DFT results

Formula	Space group	System	Method	Remark	Result	expt.
CaYCuAl	#216	-	PET-OMat-S (machine-learned potential)	-	longitudinal wave speed c<sub>L</sub> in a polycrystal 4.721 km/s; transverse acoustic velocity v<sub>T</sub> in polycrystalline form 2.570 km/s; elastic Debye temperature θ<sub>D</sub> 299.0 K	-
amorphous SiO<sub>x</sub>N<sub>y</sub> (O:N = 50:50)	-	-	r²SCAN+rVV10	a learned potential made the glass	harmonic lattice specific heat C<sub>V</sub> at 100 K 0.198 kJ/(kg K); harmonic lattice specific heat C<sub>V</sub> at 150 K 0.350 kJ/(kg K); harmonic lattice specific heat C<sub>V</sub> at 200 K 0.486 kJ/(kg K); harmonic lattice specific heat C<sub>V</sub> at 250 K 0.605 kJ/(kg K); harmonic lattice specific heat C<sub>V</sub> at 300 K 0.706 kJ/(kg K); harmonic lattice specific heat C<sub>V</sub> at 400 K 0.859 kJ/(kg K)	-
amorphous Al<sub>0.72</sub>Si<sub>0.12</sub>Hf<sub>0.09</sub>Ta<sub>0.07</sub>O<sub>1.675</sub>	-	-	r²SCAN with HSE06's shift	a learned potential made the glass	calculated optical band gap (Tauc) 5.434 eV; RI at 633 nm 1.732	-
Sr<sub>4</sub>CrN<sub>4</sub>	#62	-	r2SCAN meta-GGA	-	electric field gradient (EFG) V<sub>zz</sub> at chromium nuclei 12.6 ×10²¹ V/m²; Cr-site field-gradient asymmetry parameter 0.30; Cr NQCC (absolute value) 45.7 MHz; highest NQR transition frequency for Cr 23.2 MHz	-
Rb<sub>2</sub>ZnGeTe<sub>4</sub>	#121	-	HSE06 hybrid DFT	-	min. optical phonon freq. at Γ (imag. as negative) 43.29 cm^-1	-
Y<sub>3</sub>Au<sub>2</sub>Ga	#123	-0.75% uniaxial strain parallel to [100]	r2SCAN meta-GGA	-	V/N 23 Å^3/atom	-
In2(C2O4)(SeO3)2·4H2O	P-1	electrons	HSE06+SOC	The electrons are so heavy that they may hop rather than move in bands, which the calculation assumes	thermopower at 300 K for a doping level of 1e+18 cm⁻³ -695 μV/K; thermopower at 300 K for a doping level of 1e+19 cm⁻³ -497 μV/K; thermopower at 300 K for a doping level of 1e+20 cm⁻³ -299 μV/K; thermopower at 300 K for a doping level of 1e+21 cm⁻³ -103 μV/K	-
MgRh<sub>2</sub>Al	#123	-	r2SCAN meta-GGA	-	V/N 14 Å^3/atom	-
ZrRu<sub>2</sub>Si	#225	-3% uniaxial strain parallel to [001]	PBEsol+DMFT	-	largest persistent d-electron local moment in the paramagnet 0.000 μ_B; largest instantaneous d-shell magnetic moment 1.433 μ_B	-
ordered TaZrInAl<sub>0.5</sub>Ga<sub>0.5</sub>	#99	2/2 SL	WC	doubtful: differences from other cells or methods may come from unequal k-meshes, smearings or other settings	average DOS within approximately ±0.4 eV of the Fermi level 0.475 states/eV per atom	-
Mg<sub>4</sub>SnSe<sub>6</sub>	#9	hydrogen in an interstitial position, growth conditions most conducive to defect formation	r²SCAN+rVV10 with HSE06 band edges	-	E<sub>form</sub> at the VBM (q = +1) -0.06 eV; E<sub>form</sub> at the VBM (q = -1) 3.52 eV	-
Cd<sub>5</sub>(BO<sub>3</sub>)<sub>3</sub>F	#8	-	r2SCAN meta-GGA	signs depend on the cell's orientation	piezo coefficient d31 2.9 pC/N; piezo coefficient d32 9.0 pC/N; piezo coefficient d33 -6.0 pC/N; piezo coefficient d35 -5.4 pC/N	-
cubic CdS (110)/CdSnAs<sub>2</sub> (100) junction, lattice match 2	-	-	r²SCAN+rVV10 with HSE06 band edges	-	E<sub>v</sub>(CdS) - E<sub>v</sub>(CdSnAs<sub>2</sub>) -1.07 eV; E<sub>c</sub>(CdS) - E<sub>c</sub>(CdSnAs<sub>2</sub>) 0.844 eV	-
HfTa2Se4	C2/m	on the lattice of TiTa2Se4	DFT (PBEsol)	-	calculated E<sub>gap</sub> 0.0 eV	-
BaCaZnP2	Cmc21	electrons	r²SCAN+SOC	The undoped crystal's own electrons and holes change the coefficient by 10 μV/K or more up to 10¹⁸ per cm³ at 900 K, and the second set's often at heavier doping and lower temperature too. Those values hang on the gap, and on giving electrons and holes the same relaxation time. r2SCAN usually makes a gap too narrow. HSE06 gives these bands a gap of 1.18 eV	highest power factor normalised by the relaxation time at 600 K with a Seebeck coefficient of magnitude no less than 100 microvolts per K 11 ×10¹⁰ W/(m K² s); highest power factor normalised by the relaxation time at 900 K with a Seebeck coefficient of magnitude no less than 100 microvolts per K 21 ×10¹⁰ W/(m K² s)	-
ZrSiO4	I41/amd	-	r2SCAN meta-GGA	-	modulus of rigidity (G) 106 GPa; Young's modulus (Y) 276 GPa	shear modulus 109 GPa (zircon, single crystal, 298 K, isotropic average, nonmetamict), Young's modulus 195 GPa (zircon, 298 K)
Ba<sub>3</sub>Pd<sub>2</sub>	#164	-	r2SCAN meta-GGA	-	width of the spectral range with hyperbolic behavior 0.00 eV; CIELAB chroma 3; L* 67; CIELAB red–green component 1; b* (yellowness/blueness) -3; smallest eigenvalue of the plasma frequency tensor 2.22 eV	-
Cu<sub>2</sub>Ti<sub>3</sub>V(PO<sub>4</sub>)<sub>6</sub>	#1	-	r²SCAN+U	-	transport spin polarization P<sub>t</sub> 100 %	-
La<sub>5</sub>CoIrAu<sub>2</sub>	#36	-	r2SCAN meta-GGA	-	average Bader volume of La 24.7 Å^3; average Bader volume of Co 21.4 Å^3; average Bader volume of Ir 30.1 Å^3; average Bader volume of Au 36.3 Å^3	-
Cs3LaY2S6	C2/m	-	r²SCAN+rVV10 shifted to the HSE06 gap	-	refractive index at 589 nm normal to the ab plane 2.20; n (E ∥ b, λ = 589 nm) 2.27; RI at 589 nm (along a) 2.28	-
Ir (111) in contact with bixbyite-structured In<sub>2</sub>O<sub>3</sub> (110)	-	-	r²SCAN+rVV10	this method failed a lab check: a work of adhesion's change between two substrates	W<sub>sep</sub> 1.75 J m-2; work of adhesion (capped at twice the metal surface energy) 1.75 J m-2; θ<sub>c</sub> 113 °	-
ordered Ge<sub>0.1875</sub>Si<sub>0.8125</sub>	#1	-	r2SCAN meta-GGA	-	electron density-of-states effective mass 1.1 m_0; effective density of states at the conduction band edge at 300 K 2.8e+19 cm⁻³; ΔE to next CB 0.10 eV; hole effective mass m<sub>p</sub>* 0.33 m_0; effective hole mass for density of states calculations 0.92 m_0; effective density of states at the valence band edge at 300 K 2.2e+19 cm⁻³	-
BeBr<sub>2</sub> (beryllium bromide)	#72	CB electrons	HSE06+SOC	-	highest power factor normalised by the relaxation time at 300 K with a Seebeck coefficient of magnitude no less than 100 microvolts per K 5.1 ×10¹⁰ W/(m K² s); highest power factor normalised by the relaxation time at 600 K with a Seebeck coefficient of magnitude no less than 100 microvolts per K 27 ×10¹⁰ W/(m K² s)	-
Sc<sub>8</sub>CO<sub>3</sub>N<sub>3</sub>	#166	-	r2SCAN meta-GGA	-	real dielectric function ε<sub>1</sub>(633 nm) 0.84; Im(ε) at 633 nm 5.0	-
Pd<sub>3</sub>CuGa<sub>4</sub>	#146	-	r2SCAN meta-GGA	-	Cu NQCC (absolute value) 2.34 MHz; highest NQR transition frequency for Cu 1.17 MHz	-
ordered Ba<sub>0.25</sub>Sr<sub>0.75</sub>Mg	#123	-	r2SCAN meta-GGA	-	C11 26.0 GPa; C12 16.8 GPa; C13 15.6 GPa; C33 26.2 GPa; C44 19.0 GPa; C66 20.6 GPa	-
Pd(SeO<sub>3</sub>)<sub>2</sub>	#14	-	r2SCAN meta-GGA	-	electron density-of-states effective mass 2.2 m_0; effective density of states at the conduction band edge at 300 K 8.3e+19 cm⁻³; ΔE to next CB 0.00 eV; hole effective mass m<sub>p</sub>* 3.1 m_0; effective hole mass for density of states calculations 3.6 m_0; effective density of states at the valence band edge at 300 K 1.7e+20 cm⁻³	-
Nb2Au3	I4/mmm	-	r2SCAN meta-GGA	-	PDOS(E<sub>F</sub>) of niobium 4d orbitals per eV per atom of Nb 1.10; PDOS(E<sub>F</sub>) of gold 5d orbitals per eV per atom of Au 0.15	-
CoNi<sub>2</sub>Ga<sub>6</sub>	#164	-	r2SCAN meta-GGA	-	average QTAIM charge of Co -0.59 e; average QTAIM charge of Ni -0.64 e; average QTAIM charge of Ga 0.31 e	-
CaYO(BO3)	Pnma	Y 3d5/2 core level	HSE06 hybrid DFT	-	binding energy E<sub>B</sub> (E<sub>VBM</sub> = 0) 152.98 eV	-
Ca<sub>5</sub>Au<sub>4</sub>Ge	#123	-	r2SCAN meta-GGA	-	average QTAIM charge of Ca 1.38 e; average QTAIM charge of Au -1.37 e; average QTAIM charge of Ge -1.43 e	-
Hf<sub>2</sub>CoRh	#123	-	r2SCAN meta-GGA	-	plasma energy 4.26 eV; Fermi-surface rms average of v<sub>F</sub> 4.38 ×10⁵ m/s; interconnect figure of merit ρλ 12.8 ×10⁻¹⁶ Ω m²; minimum plasma energy ħω_p 2.16 eV; largest intraband plasma frequency 4.99 eV; ρ<sub>0λ</sub> along the best axis 9.65 ×10⁻¹⁶ Ω m²	-